Simulation summary

At the r2SCAN+rVV10 level, Nd7AsBr12 (R-3) shows a resistivity times mean free path along worst axis of 439 ×10⁻¹⁶ Ω m².
At the r2SCAN+rVV10 level, Y5In2Bi2 (Cmce) shows a resistivity times mean free path along worst axis of 125 ×10⁻¹⁶ Ω m² and a spin polarisation of current of 83 %.
According to DFT-r2SCAN, Ca2RhPt3Al4 (P-4m2) has a resistivity times mean free path along worst axis of 24.0 ×10⁻¹⁶ Ω m².
At the DFT-r2SCAN level, orthorhombic Au6In5 intermetallic (Cmmm, no. 65) shows a resistivity times mean free path along worst axis of 17.6 ×10⁻¹⁶ Ω m².